Computed values

PuNi5 [P6/mmm], (0001) surface, ending in PuNi2 over 3 Ni and, on the other side, ending in 3 Ni over PuNi2 / r2SCAN meta-GGA / mean surface energy: 2.25 J/m² / mean tensile surface stress averaged over directions: 1.3 N/m
tetragonal RbNaMg₂As₂ [P4mm] / r²SCAN+rVV10 shifted to the HSE06 gap / refractive index at 589 nm (across c): 2.94 / refractive index at 589 nm (along c): 3.19
monoclinic BiAuF₈ [P2₁/m] / r²SCAN+rVV10 / shear modulus: 15.0 GPa / Young's modulus: 40.0 GPa / Poisson ratio: 0.33 / density: 6.62 g/cm³ / hydrostatic bulk modulus: 38.3 GPa / universal anisotropy index: 0.36
hexagonal Sr₂Au₂BiP [P6̄m2] / r²SCAN+rVV10 / sunlight absorbed by an opaque piece: 57 % / daylight through a 10 nm film: 23 % / width of hyperbolic range: 0.13 eV / mean interband ε2 from 800 to 2500 nm: 7.8
triclinic C₁₅H₁₀Se₂ [P1̄] / DFT-LDA / electron effective mass: 3.44 m_e
cubic yttrium(III) oxide, nitrogen dopant on an oxygen site neighboring the hydrogen interstitial / r2SCAN meta-GGA (remark: the host may rearrange around N_O–H_i(+5); N_O–H_i(+5) may not be converged) / binding energy (positive if they attract) (N_O(+4) + H_i(+1) → N_O–H_i(+5)): -1.10 eV
Ni6CuSb [P-6m2] / r2SCAN meta-GGA / electrons per atom (filled shells, Ni 3d): 8.9 / band centre from the Fermi level (filled shells, Ni 3d): -1.89 eV / electrons per atom (filled shells, Cu 3d): 9.8 / band centre from the Fermi level (filled shells, Cu 3d): -2.63 eV / electrons per atom (filled shells, Sb 5s): 1.6 / band centre from the Fermi level (filled shells, Sb 5s): -11.12 eV
orthorhombic KMnPO₄·H₂O [Pmn2₁] / r²SCAN+U / electrons per atom (filled shells, P 3p): 1.1 / band centre from the valence band top (filled shells, P 3p): -5.74 eV / electrons per atom (filled shells, O 2p): 5.1 / band centre from the valence band top (filled shells, O 2p): -3.91 eV
monoclinic Bi₂OF₄ [C2/c] / r2SCAN meta-GGA / bulk modulus: 54 GPa
wurtzite gallium(III) nitride, sulfur dopant on a nitrogen site neighboring a silicon dopant on a gallium site / HSE06 hybrid DFT / binding energy (positive if they attract) (S_N(+1) + Si_Ga(+1) → S_N–Si_Ga(+2)): -0.76 eV
rhombohedral Mg₂Zn₃Se₅ [R3m] / rMGGAC / electron effective mass: 0.20 m_e
cubic Ba₂AlIO₆ [Fm3̄m] / r2SCAN meta-GGA / shear modulus: 87 GPa / Young's modulus: 220 GPa
Ni14RhCu [Amm2] / r2SCAN meta-GGA / mean Bader charge (Ni): 0.02 e / mean Bader charge (Rh): -0.35 e / mean Bader charge (Cu): 0.08 e
rhombohedral Co₃In₄ [R3̄m] / r2SCAN meta-GGA / density: 8.82 g/cm³
CuAl3P2Se2 [P-4m2], N on Se's site / r²SCAN with HSE06 band edges (remark: further charges may be stable) / zero phonon line (electron capture at charge 0): 1.21 eV / relaxation energy (electron capture at charge 0): 0.11 eV / emission peak if radiative (electron capture at charge 0): 1.10 eV / emission width at 300 K (electron capture at charge 0): 0.18 eV
tin, (110)-cut slab, ca. 8 Å thick, outermost tin exchanged for silicon / DFT (PBEsol) (remark: doubtful) / density of states within about 0.2 eV of the Fermi level: 0.495 states/eV per atom
tetragonal LaNiIrSnP [P4/nmm] / r2SCAN meta-GGA / reflectance (450 nm): 47 % / reflectance (550 nm): 43 % / reflectance (633 nm): 49 % / reflectance (650 nm): 50 %
monoclinic C₇H₆N₂S₃ [P2₁/c] / r²SCAN+rVV10 / volume: 12 Å³/atom
MoSi [Cmcm] / r2SCAN meta-GGA / colour CIELAB (L*): 76 / colour CIELAB (a*): -4 / colour CIELAB (b*): 6 / colour CIELAB (C*): 7
monoclinic KBa₂PuO₆ [P2₁/c] / r2SCAN meta-GGA / nearest neighbours (Pu–O): 1.99 Å / nearest neighbours (K–O): 2.61 Å / nearest neighbours (Ba–O): 2.65 Å
monoclinic MgZnSe₂ [Cm] / HSE06 hybrid DFT / electronic permittivity: 5.04 / refractive index: 2.25 / birefringence: 0.026 / reflectance below the gap: 0.147 / electronic polarisability: 13.3 Å³ per formula unit
amorphous Te₃₉Ge₃₈As₂₃ / r²SCAN with HSE06's shift (remark: a learned potential made the glass) / refractive index at 1550 nm: 4.608
C10H16CdN6NiO2 [C2/c] / r²SCAN+rVV10 / field gradient Vzz (O): -19.1 ×10²¹ V/m² / field gradient's asymmetry (O): 0.86 / quadrupole coupling size (O): 11.8 MHz / highest NQR line (O): 3.21 MHz
Mo₅Si₃–Si(111) interface, with Ga segregated at the interface / r2SCAN meta-GGA / interface energy: 1.31 J/m²
monoclinic Ta₅Pt [C2/m] / r2SCAN meta-GGA / bulk modulus: 226 GPa
monoclinic Zn₂SSe [C2] / DSH / calculated band gap: 3.3 eV
rhombohedral CdZn₄S₂Te₃ [R3m], under biaxial strain of +0.8% in the (101̄0) plane / HSE06 hybrid DFT / lowest optical phonon at the zone centre (negative if imaginary): 29.56 cm⁻¹
Hf3SiO8 [P-43m], (111) surface, ending in O over 3 O and Hf3Si, from the bulk band edges / HSE06 hybrid DFT / surface ionization energy: 7.9 eV
Ra3Ir2H12 [P-3m1] / r²SCAN+SOC / valence spin splitting: 0.00 meV / valence spin splitting coefficient α: 0.00 eV Å / conduction spin splitting: 0.00 meV / conduction spin splitting coefficient α: 0.00 eV Å
trigonal Ge₃TeSSe₄ [P3m1] / r²SCAN+D3(BJ) / reflectance at 589 nm: 30.51 % / refractive index at 589 nm: 2.983 / extinction coefficient at 589 nm: 1.143 / refractive index at 193 nm: 1.679 / extinction coefficient at 193 nm: 2.848
CsYCrCl6 [C2] / r²SCAN+U+rVV10 / energy above hull: 50 meV/atom / density: 2.72 g/cm³
4H-SiC [P63mc], C on Si's site next to interstitial H / HSE06 hybrid DFT / binding energy (positive if they attract) (Fermi level at the valence band's top): 1.47 eV / binding energy (positive if they attract) (Fermi level at mid-gap): 1.54 eV / binding energy (positive if they attract) (Fermi level at the conduction band's bottom): 0.89 eV / binding energy (positive if they attract) (between neutral defects): 2.31 eV